Crystal & Space group & System & Method & Remark & Electron effective mass m* [mₑ] & experiment \\
\hline
C₁₀H₈O₄ & C2/c & - & r2SCAN+rVV10 & - & 1.80 & - \\
CH₂ClI & Pna2₁ & at 4 GPa & PBEsol+D3(BJ) & - & 1.14 & - \\
Rb3TaSeTe3 & R3m & - & DFT (LDA) & - & 0.92 & - \\
NaLiOsCl₆ & P-31c & - & DFT-r2SCAN & - & 18.00 & - \\
ordered GaP₀.₂₅As₀.₇₅ & Amm2 & - & rSCAN & - & 0.07 & GaP0.25As0.75 (alloy, F-43m): electron mass = 0.15 m_e (5.7e+18 carriers per cm³, 300 K, n-type, reflectivity and Faraday rotation) \\
Bi3SbTe6 & P21/m & - & r2SCAN+rVV10 & - & 0.23 & - \\
K2NiF4-type Rb2MgF4 & I4/mmm & - & DFT-r2SCAN & - & 0.52 & - \\
Cs₂SrV₃F₁₂ & C2/m & - & r2SCAN+U & - & 6.90 & - \\
Sn₂HfGeO₆ & R3 & - & rev-vdW-DF2 & - & 0.93 & - \\
C₂₀H₃₂Ag₂N₆O₆P₂ & P-1 & - & r2SCAN+rVV10 & - & 8.00 & - \\
ordered Cd₀.₅Zn₀.₅Te₀.₃₇₅S₀.₆₂₅ & Cm & - & DFT-r2SCAN & - & 0.15 & - \\
C₆H₄Cl₂N₂NiS & Pmma & - & r2SCAN+rVV10 & - & 3.70 & - \\
C16H10HgN4O2 & P-1 & at 4 GPa & HSE06+D3(BJ) & - & 0.60 & - \\
BeMgSn₂As₄ & I-42m & - & r2SCAN+SOC & doubtful & 0.14 & - \\
Al₂SbSe₄ & P4/nnc & - & r2SCAN+rVV10 & - & 1.40 & - \\
arsenopyrite-type OsAsS & - & - & DFT-r2SCAN & - & 1.30 & - \\
Cs₂NaSbF₆ & R-3m & - & DFT-r2SCAN & - & 3.40 & - \\
C9H3Cl3N4O5 & P21 & - & r2SCAN+rVV10 & - & 5.10 & - \\
Rb₂Ag₂PaTe₄ & C2/m & - & r2SCAN+rVV10 & - & 6.20 & - \\
C₅H₅BrClN & Pca2₁ & at 2 GPa & PBEsol+D3 & - & 3.52 & - \\
Gd₅ScTeO₁₂ & P1 & - & DFT-HSE06 & - & 0.67 & - \\
Li₃Pb₂NpS₆ & C2/m & - & DFT-r2SCAN & - & 18.00 & - \\
LiH3N3C3Se3Cl & R3m & - & DFT-r2SCAN & doubtful & 1.47 & - \\
CdBrF & P21/m & - & r2SCAN+rVV10 & - & 0.36 & - \\